Simulation summary

cubic Ca$_6$RuO$_8$ [Fm-3m, no. 225] by HSE06 hybrid DFT → calculated band gap 2.07 eV
C22H32O4 [P-1] by DD-PBE0 → calculated band gap 5.90 eV
LuNiO3 [Pnma], +6.75% shear strain between [010] and [100] by GGA-PBEsol → calculated band gap 0.00 eV
monoclinic Rb$_2$GeB$_4$O$_9$ [P2$_1$, no. 4] by HSE06 hybrid DFT → calculated band gap 6.03 eV
monoclinic SrCaNiWO$_6$ [Pc, no. 7] by HSE06 hybrid DFT → calculated band gap 4.43 eV
orthorhombic CH$_4$FrN$_3$ [Pnma, no. 62] by HSE06 hybrid DFT → calculated band gap 5.03 eV
GeBr2 [Cmce] by HSE06 hybrid DFT → calculated band gap 2.85 eV
hexagonal xenon [P6$_3$/mmc, no. 194] by HSE06+D3 → calculated band gap 7.38 eV; vs experiment: Xe (solid): band gap = 9.3 eV (direct)
hexagonal ZrW$_2$C [P6$_3$/mmc, no. 194] by SCAN+rVV10 → calculated band gap 0.00 eV
triclinic ZnIn$_3$PSe$_4$ [P1, no. 1] by HSE06 hybrid DFT → calculated band gap 1.87 eV
Zr2GeTe [P63/mmc] by GGA-PBEsol → calculated band gap 0.00 eV
La3AgGeTe7 [P63] by HSE06 hybrid DFT → calculated band gap 1.06 eV